{"compound": "Pd5CoCu4Bi2", "space_group": "Cm", "method": "r2SCAN", "remark": "another spin order may be lower", "total magnetic moment [μB per formula unit]": 2.19}
{"compound": "Ti4Re3Ni", "space_group": "Im-3m", "method": "r2SCAN", "remark": "the magnetic order is undecided", "total magnetic moment [μB per formula unit]": 0.4}
{"compound": "Na2Pd(SeO4)2", "space_group": "P-1", "method": "PBE", "total magnetic moment [μB per formula unit]": 0.00}
{"compound": "Y2Co5P2", "space_group": "P4/mmm", "method": "r2SCAN", "remark": "another spin order may be lower", "total magnetic moment [μB per formula unit]": 1.35}
{"compound": "fluorite titanium dioxide", "method": "r2SCAN", "total magnetic moment [μB per formula unit]": 0.00}
{"compound": "HfRuIrIn", "space_group": "P42/mmc", "method": "r2SCAN", "total magnetic moment [μB per formula unit]": 0.00}
{"compound": "Pb2MnTe4", "space_group": "R-3m", "method": "rev-vdW-DF2", "remark": "another spin order may be lower", "total magnetic moment [μB per formula unit]": 3.4}
{"compound": "BeB38As38Te", "space_group": "P3", "method": "HSE06", "total magnetic moment [μB per formula unit]": 0.00}
{"compound": "SrMg2Cl6", "space_group": "P-31m", "method": "r2SCANh", "total magnetic moment [μB per formula unit]": 0.00}
{"compound": "RbRuF6", "space_group": "R-3", "method": "r2SCAN+rVV10", "total magnetic moment [μB per formula unit]": 0.00}
{"compound": "Fe2CoIr6", "space_group": "P-31m", "method": "r2SCAN", "remark": "another spin order may be lower", "total magnetic moment [μB per formula unit]": 8.01}
{"compound": "Ca4MgCdSb4", "space_group": "Cm", "method": "r2SCAN+rVV10", "total magnetic moment [μB per formula unit]": 0.00}
{"compound": "InVO4", "space_group": "Pnc2", "method": "r2SCAN", "total magnetic moment [μB per formula unit]": 0.00}
{"compound": "Li4Fe3AlO8", "space_group": "P-4m2", "method": "HSE06", "total magnetic moment [μB per formula unit]": 0.00}
{"compound": "Mg2ZnO3", "space_group": "Immm", "method": "HSE06", "total magnetic moment [μB per formula unit]": 0.00}
{"compound": "chromium(II) selenide (CrSe)", "space_group": "P63/mmc", "method": "r2SCAN", "remark": "not the ground state", "total magnetic moment [μB per formula unit]": 3.82}